{"formula": "PbBe(OH)4", "sg": "C2", "xc": "r2SCAN+rVV10", "unit cell volume (20 atoms) [Å³]": 176.6, "volume per atom [Å³]": 8.830}
{"formula": "SnCdSSe", "sg": "Pm", "xc": "rev-vdW-DF2", "conventional cell volume [Å³]": 194.1, "number of formula units Z": 2}
{"formula": "ordered Ge0.5Si0.5O2", "sg": "P2_1", "xc": "PET-MAD-S 1.6 (machine-learned potential)", "unit cell volume (12 atoms) [Å³]": 174.2}
{"formula": "Rb8Ge4Sb4O3S13I4", "sg": "P1", "xc": "r2SCAN+rVV10", "volume of the unit cell [Å³]": 1081, "number of atoms in the cell": 36}
{"formula": "Cu2CoSnS4", "sg": "I-42m", "xc": "DFT-LDA", "remark": "doubtful", "unit cell volume (Z = 2) [Å³]": 289.2}
{"formula": "HfSSe", "sg": "P2_1/m", "xc": "DFT-LDA", "cell volume [Å³]": 132.5, "number of formula units Z": 2}
{"formula": "SrCaRh3Zn", "sg": "R3m", "xc": "HSE", "cell volume (hexagonal axes, Z = 3) [Å³]": 331.4}
{"formula": "GeSiCSn", "sg": "Cm", "xc": "GGA-PBE", "volume of the unit cell [Å³]": 301.2, "number of atoms in the cell": 16, "volume per atom [Å³]": 18.82}
{"formula": "BiZn2RhO5", "sg": "Cm", "xc": "r2SCAN+rVV10", "unit cell volume (144 atoms) [Å³]": 1727}
{"formula": "Sn", "sg": "Imma", "xc": "PET-OMat-S (machine-learned potential)", "cell volume V [Å³]": 113.9, "number of atoms in the cell": 4}
{"formula": "Ta3Zr2CN4", "sg": "P3m1", "xc": "r²SCAN", "volume of the conventional unit cell (Z = 1) [Å³]": 114.9}
{"formula": "Ca2GdO3", "sg": "P-3m1", "xc": "GGA-PBEsol", "remark": "not the ground state", "volume of the unit cell (6 atoms) [Å³]": 82.25}
{"formula": "BaYCu2Ge2", "sg": "P-3m1", "xc": "r²SCAN", "unit cell volume [Å³]": 133.1, "number of formula units Z": 1}
{"formula": "Ba3Sc2O7", "sg": "I4/mmm", "xc": "r²SCAN", "volume of the unit cell [Å³]": 378.0, "number of atoms in the cell": 24}
{"formula": "SrU2O6", "sg": "Immm", "xc": "r²SCAN", "cell volume (Z = 2) [Å³]": 242.1}
{"formula": "Li2FeSiO4", "sg": "P2/c", "xc": "r2SCAN+U", "unit cell volume [Å³]": 131.5, "number of formula units Z": 2, "volume per atom [Å³]": 8.220}
{"formula": "Heusler MnRh2Sn", "sg": "Fm-3m", "xc": "GGA-PBE", "volume of the conventional unit cell (16 atoms) [Å³]": 249.3}
{"formula": "Ba2AlBiO6", "sg": "Fm-3m", "xc": "HSE", "unit-cell volume (Z = 4) [Å³]": 529.8}
{"formula": "AgPbOBr", "sg": "P4/nmm", "xc": "r2SCAN+rVV10", "volume of the conventional unit cell (Z = 2) [Å³]": 211.4}
{"formula": "2H-WSe2", "xc": "B3LYP", "remark": "it relaxed far from the starting structure", "volume of the unit cell (6 atoms) [Å³]": 220.0}
{"formula": "Nb3Sc2Zn", "sg": "P4/mmm", "xc": "HSE", "unit cell volume [Å³]": 113.1, "number of atoms in the cell": 6}
{"formula": "delafossite CuAlO2", "sg": "R-3m", "xc": "rigid-ion Morse (force field)", "conventional cell volume (hexagonal axes) [Å³]": 118.1, "number of atoms in the cell": 12}
{"formula": "quaternary Heusler MnCoNiSn", "xc": "SevenNet-l3i5 (machine-learned potential)", "unit cell volume (16 atoms) [Å³]": 218.8}
{"formula": "Rb2AuBr", "sg": "R-3m", "xc": "GAM", "unit cell volume (hexagonal axes) [Å³]": 537.6, "number of formula units Z": 3}